{"formula": "Ni3Fe3O8", "sg": "R-3m", "xc": "r2SCAN+U", "unit cell volume (hexagonal axes, 42 atoms) [Å³]": 430.1}
{"formula": "Al2Ga2P2AsSb", "sg": "Pmm2", "xc": "PBEsol", "cell volume V [Å³]": 182.6, "number of formula units Z": 1}
{"formula": "HgMg2CdTe4", "sg": "Cm", "xc": "PBEsol", "unit cell volume [Å³]": 542.3, "number of formula units Z": 2}
{"formula": "PbGe", "sg": "P3m1", "xc": "HSE06", "unit cell volume (Z = 4) [Å³]": 253.4}
{"formula": "WSe3", "sg": "P4/nmm", "xc": "rev-vdW-DF2", "cell volume (Z = 2) [Å³]": 275.3}
{"formula": "Sr4CaO5", "sg": "C2/m", "xc": "r²SCAN", "volume of the conventional unit cell [Å³]": 329.6, "number of formula units Z": 2}
{"formula": "HfSiO4", "sg": "I41md", "xc": "PBEsol", "volume of the conventional unit cell (24 atoms) [Å³]": 243.0}
{"formula": "W2Ga5", "sg": "P4/mbm", "xc": "r2SCAN+rVV10", "volume of the conventional unit cell [Å³]": 220.8, "number of formula units Z": 2}
{"formula": "Cs6TeI2", "sg": "Fm-3m", "xc": "PBE", "unit cell volume [Å³]": 2844, "number of formula units Z": 4}
{"formula": "RuCoNi2Si8", "sg": "P2/m", "xc": "PET-OMat-S (machine-learned potential)", "cell volume (12 atoms) [Å³]": 164.3}
{"formula": "simple cubic Ge", "xc": "PBEsol", "unit cell volume (1 atom) [Å³]": 18.95}
{"formula": "LaAuO2", "sg": "R-3m", "xc": "r²SCAN", "unit cell volume (hexagonal axes, Z = 3) [Å³]": 232.7}
{"formula": "BaSn5", "sg": "P6/mmm", "xc": "PBEsol", "volume of the conventional unit cell [Å³]": 173.9, "number of formula units Z": 1}
{"formula": "YScN2", "sg": "P4/mmm", "xc": "RPBE", "unit cell volume (Z = 1) [Å³]": 54.07}
{"formula": "Na2AgAs2", "sg": "C2/m", "xc": "r²SCAN", "unit cell volume (Z = 4) [Å³]": 438.8, "volume per atom [Å³]": 21.94}
{"formula": "Sr3Ru(CN)4", "sg": "P1", "xc": "r2SCAN+rVV10", "cell volume V (12 atoms) [Å³]": 208.7, "volume per atom [Å³]": 17.39}
{"formula": "Cs3Sb2Br9", "sg": "P-3m1", "xc": "vdW-DF-cx", "volume of the unit cell (Z = 1) [Å³]": 515.8}
{"formula": "La3Au2In3", "sg": "P-62m", "xc": "r²SCAN", "unit cell volume [Å³]": 222.0, "number of atoms in the cell": 8}
{"formula": "B1 CsBr", "xc": "WC", "unit cell volume [Å³]": 374.6, "number of formula units Z": 4, "volume per atom [Å³]": 46.82}
{"formula": "Na3Mg2BiO6", "sg": "C2/m", "xc": "r2SCAN-L", "cell volume (Z = 2) [Å³]": 275.2, "volume per atom [Å³]": 11.47}
{"formula": "Sr3MnO5", "sg": "P4cc", "xc": "r2SCAN+U", "unit cell volume [Å³]": 553.3, "number of atoms in the cell": 36}
{"formula": "CdHgTe2", "sg": "Pmn21", "xc": "MS-PBEl", "unit cell volume [Å³]": 298.9, "number of formula units Z": 2}
{"formula": "KLiNb2O6", "sg": "R3m", "xc": "PBE", "cell volume V (hexagonal axes, 30 atoms) [Å³]": 513.3}
{"formula": "Ti4B3C", "sg": "Cm", "xc": "r²SCAN", "conventional cell volume (Z = 2) [Å³]": 163.0}